Sc3Ti4N8 (R-3m), double counting: following, bands: r2scan, kelvin: 600, wavelength: 5000 | r2SCAN+DMFT at 600 K with no U on the anions | paramagnetic gap from the DMFT optics calculation 0.0 eV | DMFT reflectance at 5000 nm 94 % | absorption coefficient at a wavelength of 5000 nm from dynamical mean-field theory 34.5 per μm | DMFT optical spectral weight below 0.5 eV relative to band theory 97 % | solar absorptance αs of a planar surface (DMFT) 66 % | visible light transmittance of a 10 nm metal film (DMFT) 55 %
Ca2Ti3N5 (R-3m), double counting: following, bands: r2scan, kelvin: 600, wavelength: 5000 | r2SCAN+DMFT at 600 K with no U on the anions | paramagnetic gap from the DMFT optics calculation 0.0 eV | DMFT reflectance at 5000 nm 81 % | absorption coefficient at a wavelength of 5000 nm from dynamical mean-field theory 24.5 per μm | DMFT optical spectral weight below 0.5 eV relative to band theory 92 % | solar absorptance αs of a planar surface (DMFT) 67 % | visible light transmittance of a 10 nm metal film (DMFT) 58 %